When orthorhombic CrBON (Pmc2_1, no. 26) (evaluated at temperature T = 600 K) is calculated with r²SCAN, the ω at 50% κ_ph accumulation (100 nm grains) is 214 cm^-1 and the ω at 90% κ_ph accumulation (100 nm grains) is 585 cm^-1. We ran r²SCAN on cubic RbSm3F10 (Fm-3m, no. 225) (evaluated at temperature T = 300 K) and found that its ω at 50% κ_ph accumulation (100 nm grains) is 48 cm^-1 and its ω at 90% κ_ph accumulation (100 nm grains) is 185 cm^-1. When tetragonal InPS4 (I-4, no. 82) (evaluated at temperature T = 600 K) is calculated with r²SCAN, the ω at 50% κ_ph accumulation (100 nm grains) is 43 cm^-1 and the ω at 90% κ_ph accumulation (100 nm grains) is 67 cm^-1. When tetragonal AgGaSiSe4 (I-4, no. 82) (evaluated at temperature T = 600 K) is calculated with r2SCAN+rVV10, the ω at 50% κ_ph accumulation (100 nm grains) is 34 cm^-1 and the ω at 90% κ_ph accumulation (100 nm grains) is 106 cm^-1. We ran r2SCAN+rVV10 on Ba2SrS3 (P-3m1) (at 600 K) and found that its ω at 50% κ_ph accumulation (100 nm grains) is 57 cm^-1 and its ω at 90% κ_ph accumulation (100 nm grains) is 120 cm^-1. When monoclinic AgAsO4 (C2/c, no. 15) (evaluated at temperature T = 600 K) is calculated with r²SCAN, the ω at 50% κ_ph accumulation (100 nm grains) is 68 cm^-1 and the ω at 90% κ_ph accumulation (100 nm grains) is 217 cm^-1. We ran r²SCAN on mullite-type Al5O6(BO3) (evaluated at temperature T = 600 K) and found that its ω at 50% κ_ph accumulation (100 nm grains) is 110 cm^-1 and its ω at 90% κ_ph accumulation (100 nm grains) is 423 cm^-1. We ran r²SCAN on Ba3MgGe2 (Ibam) (at 600 K) and found that its ω at 50% κ_ph accumulation (100 nm grains) is 31 cm^-1 and its ω at 90% κ_ph accumulation (100 nm grains) is 78 cm^-1.